According to r2SCAN+rVV10, Cr<sub>2</sub>SiBi (No. 129) has a total magnetic moment per formula unit of 0.00 μB.
At the r2SCAN+U level, Y2MoO6 (P321) shows a total magnetic moment per formula unit of 0.00 μB.
According to DFT (r2SCAN), Ca<sub>4</sub>PtGe<sub>3</sub> (No. 44) has a total magnetic moment per formula unit of 0.00 μB.
According to DFT (r2SCAN), Ti<sub>4</sub>Be<sub>5</sub>Si<sub>3</sub> (No. 3) has a total magnetic moment per formula unit of 0.00 μB.
At the r2SCAN+rVV10 level, ThRu<sub>2</sub>Si<sub>2</sub> (No. 139) shows a total magnetic moment per formula unit of 0.00 μB.
According to DFT (r2SCAN), Fe<sub>2</sub>Ni<sub>2</sub>Ir (No. 59) (remark: the magnetic order is undecided) has a total magnetic moment per formula unit of 6.34 μB.
According to r2SCAN+rVV10, GeS<sub>2</sub> (No. 137) has a total magnetic moment per formula unit of 0.00 μB.
At the r2SCAN+rVV10 level, Eu<sub>2</sub>SiN<sub>3</sub> (No. 64) (remark: the magnetic order is undecided) shows a total magnetic moment per formula unit of 13.00 μB.
At the DFT (PBEsol) level, Rh<sub>3</sub>Ni<sub>4</sub> (No. 139) shows a total magnetic moment per formula unit of 3.47 μB.
According to DFT (r2SCAN), Mn4Rh (Cmmm) (remark: the magnetic order is undecided) has a total magnetic moment per formula unit of 0.00 μB.
At the DFT (r2SCAN) level, Fe<sub>3</sub>CoNi<sub>8</sub> (No. 12) (remark: another spin order may be lower) shows a total magnetic moment per formula unit of 16.41 μB.
According to r2SCAN+D4, AgP<sub>3</sub>Se<sub>6</sub> (No. 146) has a total magnetic moment per formula unit of 0.00 μB.
According to r2SCAN+rVV10, CoAl<sub>31</sub>Bi<sub>16</sub>P<sub>16</sub> (No. 5) (remark: the magnetic order is undecided) has a total magnetic moment per formula unit of 2.00 μB.
At the vdW-DF-cx level, CeRu2Si2 (I4/mmm) shows a total magnetic moment per formula unit of 0.00 μB.
At the r2SCAN+rVV10 level, CsAl(CN2)2 (I4/mcm) shows a total magnetic moment per formula unit of 0.00 μB.
According to DFT (r2SCAN), NdCuSi (No. 194) (remark: 4f moments left out) has a total magnetic moment per formula unit of 0.00 μB.